Computed values

When trigonal germanium dioxide (01-11) on top of trigonal tellurium (10-10), fit 2 is calculated with r²SCAN+rVV10, the shortest distance across is 1.96 Å.
We ran r²SCAN+rVV10 on 3C-Ag (100) on top of orthorhombic barium zinc oxysulfide (010) and found that its shortest distance across is 2.69 Å and its interface dipole is 0.68 eV.
We ran r²SCAN+rVV10 on tetragonal zirconium trialuminide (001) on top of hexagonal molybdenum diselenide (0001) and found that its shortest distance across is 2.80 Å and its interface dipole is -0.15 eV.
When fcc copper (111) on top of rhombohedral calcium carbonate (0001) is calculated with r²SCAN+rVV10, the shortest distance across is 2.21 Å and the interface dipole is 0.694 eV.
We ran r²SCAN+rVV10 on orthorhombic copper monotelluride (001) on top of trigonal lanthanum oxide (0001) and found that its shortest distance across is 3.22 Å and its interface dipole is -0.0932 eV.
When R-3c GaF3(0001) on R-3c TeO3(0001), fit 3 is calculated with r²SCAN+rVV10, the shortest distance across is 1.83 Å.
When 3C-Ag (110) on top of monoclinic SrGa4O7 (110) is calculated with r²SCAN+rVV10, the shortest distance across is 2.21 Å and the interface dipole is 0.10 eV.
When rutile-type iridium oxide (110) on top of cubic sodium fluoride (100) is calculated with r²SCAN+rVV10, the shortest distance across is 2.09 Å and the interface dipole is 3.03 eV.
When orthorhombic zirconium monosilicide (010) on top of rhombohedral copper gallium oxide (01-12) is calculated with r²SCAN+rVV10, the shortest distance across is 1.78 Å and the interface dipole is 0.0762 eV.
We ran r²SCAN+rVV10 on P-6m2 WC(10-10) on P-3m1 Pr2O3(0001) and found that its shortest distance across is 1.39 Å and its interface dipole is 0.86 eV.
We ran r²SCAN+rVV10 on Fm-3m TiN(100) on I41/a ZrGeO4(001) and found that its shortest distance across is 1.94 Å and its interface dipole is -0.91 eV.
We ran r²SCAN+rVV10 on hexagonal lanthanum (0001) on top of α-CaF2 (111), fit 2 and found that its shortest distance across is 2.52 Å and its interface dipole is 1.27 eV.
We ran r²SCAN+rVV10 on Pmmn Cu3Sn(100) on I-42d SiO2(100) and found that its shortest distance across is 2.02 Å.
When tetragonal Y2BiO2 (001) on top of monoclinic strontium metaniobate (010) is calculated with r²SCAN+rVV10, the shortest distance across is 2.35 Å and the interface dipole is 0.76 eV.
We ran r²SCAN+rVV10 on cubic YZn (111) on top of rhombohedral thallium bismuth telluride (0001) and found that its shortest distance across is 2.72 Å and its interface dipole is -0.83 eV.
When hexagonal titanium monoselenide (10-10) on top of hexagonal molybdenum diselenide (0001) is calculated with r²SCAN+rVV10, the shortest distance across is 3.32 Å and the interface dipole is -0.34 eV.
We ran r²SCAN+rVV10 on Fm-3m Cu(100) on Pmc21 ScAlN2(010) [wurtzite (10-10)] and found that its shortest distance across is 2.00 Å and its interface dipole is 2.08 eV.
When tetragonal Y2BiO2 (001) on top of cubic zinc sulfide (100) is calculated with r²SCAN+rVV10, the shortest distance across is 2.96 Å and the interface dipole is -1.74 eV.
When cubic PtAl (110) on top of rhombohedral double perovskite Ba2BiSbO6 (11-20) is calculated with r²SCAN+rVV10, the shortest distance across is 1.72 Å and the interface dipole is 0.725 eV.
We ran r²SCAN+rVV10 on fcc cobalt (100) on top of t-ZrO2 (001) and found that its shortest distance across is 2.03 Å and its interface dipole is -0.16 eV.
When tetragonal tantalum dioxide (110) on top of hexagonal lithium phosphide (0001) is calculated with r²SCAN+rVV10, the shortest distance across is 1.94 Å and the interface dipole is 2.09 eV.
We ran r²SCAN+rVV10 on P21/m Pt6Si5(001) on Fm-3m LiCl(100) and found that its shortest distance across is 2.45 Å and its interface dipole is 1.37 eV.
We ran r²SCAN+rVV10 on tetragonal tantalum arsenide (001) on top of cubic Nb3Pt (100) and found that its shortest distance across is 2.50 Å and its contact potential is -0.0995 eV.
We ran r²SCAN+rVV10 on tantalum nitride (11-20) [P-6m2] on top of γ-Ca2GeO4 (010) and found that its shortest distance across is 2.03 Å and its interface dipole is 2.64 eV.